Calculated properties

Task: estimate the r²SCAN result for LaLu$_{2}$Zn$_{9}$ in R-3m, no. 166.
Answer: net magnetic moment per f.u. 0.00 Bohr magnetons